Simulation summary

[r2SCAN+rVV10] Cs3Ag3Sb2 (R-3m): volume of the unit cell (hexagonal axes, 24 atoms) = 869.0 Å³
[RPBE] K2LiSbCl6 (Fm-3m, cubic): conventional cell volume = 1227 Å³, number of formula units Z = 4
[r2SCAN] PbHg6S7 (R3m): cell volume V (hexagonal axes, 42 atoms) = 1148 Å³
[PBEsol] Ta2AgGa5 (P4/mmm, tetragonal): conventional cell volume (Z = 1) = 128.0 Å³
[r2SCAN] Cu2In2STe3 (C2, monoclinic): volume of the unit cell = 444.7 Å³, number of formula units Z = 2
[r2SCAN] BaVSe2S (Amm2, orthorhombic): conventional cell volume = 490.2 Å³, number of formula units Z = 4
[r2SCAN+rVV10] TlCe4S8 (C2/m): unit-cell volume (26 atoms) = 827.1 Å³, volume per atom = 31.81 Å³
[r2SCAN] InGaO3 (R3c, rhombohedral): unit cell volume (hexagonal axes, 30 atoms) = 329.7 Å³, volume per atom = 10.99 Å³
[r2SCAN] Au3TaTe4 (P-42m): volume of the conventional unit cell (Z = 1) = 230.9 Å³
[PET-OMat-S (machine-learned potential)] Hf2Si3C3Sn2 (R3m, rhombohedral): cell volume (hexagonal axes, Z = 3) = 495.8 Å³
[r2SCAN] MgCuGe (P4/nmm): unit cell volume = 98.10 Å³, number of atoms in the cell = 6
[r2SCAN+rVV10] Cm2GeBr2 (P-3m1, trigonal): cell volume V (5 atoms) = 151.6 Å³
[r2SCANh] Be16Si16As31N (C2, monoclinic): unit-cell volume (Z = 2) = 2355 Å³, volume per atom = 18.40 Å³
[PET-OMAD-S (machine-learned potential)] Cd3HgO4 (Pm-3m, cubic): unit cell volume = 106.1 Å³, number of formula units Z = 1, volume per atom = 13.26 Å³
[r2SCAN+rVV10] Cs2Li2CaI6 (C2/m, monoclinic): volume of the unit cell (22 atoms) = 957.9 Å³
[SevenNet-l3i5 (machine-learned potential)] Ca2Sn4Se3S3 (P2/m, monoclinic): unit cell volume = 315.9 Å³, number of atoms in the cell = 12, volume per atom = 26.32 Å³
[MACE-MPA-0 (machine-learned potential)] Zr5S4 (I4/m, tetragonal): cell volume V = 368.8 Å³, number of atoms in the cell = 18
[MACE-MPA-0 (machine-learned potential)] Pb2InPO6 (P4/mmm, tetragonal): conventional cell volume = 130.2 Å³, number of formula units Z = 1, volume per atom = 13.02 Å³
[r2SCAN-L] Sr2Co2GaGe (P4mm, tetragonal) (remark: doubtful: it relaxed to a cell whose proportions differ from the given one's by over 8%): cell volume (Z = 1) = 142.5 Å³
[rev-vdW-DF2] InAlSe3 (Cmc21, orthorhombic): cell volume V (20 atoms) = 519.6 Å³
[PBEsol] Hg4Zn2Se3Te3 (Pm, monoclinic): cell volume (12 atoms) = 352.6 Å³
[MACE-MPA-0 (machine-learned potential)] Hf3WO8 (P-4m2, tetragonal): unit-cell volume (Z = 1) = 132.8 Å³
[PBEsol] BaHfAs2 (C2/m): volume of the unit cell (Z = 2) = 204.4 Å³
[r2SCAN+U+rVV10] copper(II) metaborate (CuB2O4) (Pbam, orthorhombic): cell volume V = 142.0 Å³, number of formula units Z = 2, volume per atom = 10.14 Å³
[HSE06] Ta3W3Ti2 (Immm): unit cell volume (16 atoms) = 269.5 Å³
[PBEsol] Zn2SSe (P3m1, trigonal): conventional cell volume = 166.5 Å³, number of formula units Z = 2
[PBEsol] dicalcium germanide (Ca2Ge) (Pnma, orthorhombic): volume of the conventional unit cell = 323.6 Å³, number of formula units Z = 4, volume per atom = 26.97 Å³
[revPBE] cubic barium metatitanate (Pm-3m, cubic): volume of the conventional unit cell (Z = 1) = 65.97 Å³
[r2SCAN] KSc2Ta7C9 (P4/mmm, tetragonal): unit cell volume (Z = 1) = 244.0 Å³
[optB88-vdW] HfZr3Pt2 (P4mm, tetragonal): conventional cell volume = 119.3 Å³, number of formula units Z = 1
[SevenNet-l3i5 (machine-learned potential)] Ge3Sn2SeTe4 (Imm2, orthorhombic): conventional cell volume = 590.9 Å³, number of atoms in the cell = 20
[r2SCAN] Hf4CoZn3 (P4/mmm, tetragonal): volume of the unit cell = 137.9 Å³, number of atoms in the cell = 8